First-principles data

formula, space group, case, method, remark, formation energy with the Fermi level at midgap [eV]
Sr2BN2F, #62, "nitrogen vacancy (V_{N}), 4c site (0.32, 0.25, 0.73), most favorable growth conditions for this defect", r²SCAN with HSE06 band edges, further charges may be stable, 0.00
AgAl3As2Se2, P-4m2, "interstitial H, in the growth that favours it most", r²SCAN with HSE06 band edges, -, 1.82
LaCuHf2N4, Cmcm, "La vacancy, in equilibrium with the phases into which the crystal would decompose", r²SCAN with HSE06 band edges, -, 3.31
delafossite CuScO2, R-3m, "Sc vacancy, in the growth that favours it most", r²SCAN with HSE06 band edges, further charges may be stable, 0.81
InAlTe3, Cc, "In vacancy, in the growth that favours it most", r²SCAN+rVV10 with HSE06 band edges, -, 1.10
Bi14O16(SeO4)5, #5, "lithium interstitial (Li_{i}), in equilibrium with the host's decomposition products", r²SCAN with HSE06 band edges, further charges may be stable, 1.54
FeSi4As4, P1, "Se on As's site, site 1a at 0.16 0.02 0.31, in the growth that favours it most", r²SCAN with HSE06 band edges, -, 0.55
diamond cubic Si, Fd-3m, "Sb on Si's site, in the growth that favours it most", r²SCAN with HSE06 band edges, further charges may be stable, 0.69
CaLaGa3S7, #4, "holmium dopant on a calcium site (Ho_{Ca}), at the chemical potential limit most favorable to the defect", r²SCAN with HSE06 band edges, -, 0.21
Nb2NiRuSn2, I-42d, "Sn vacancy, in the growth that favours it most", r²SCAN with HSE06 band edges, further charges may be stable, 4.24
Mg3ZnTe4, P-43m, "Ho on Zn's site, in the growth that favours it most", r²SCAN+rVV10 with HSE06 band edges, -, 1.01
AgGaTeSe, #9, "silver vacancy (V_{Ag}), at the chemical potential limit most favorable to the defect", r²SCAN+rVV10 with HSE06 band edges, -, 0.04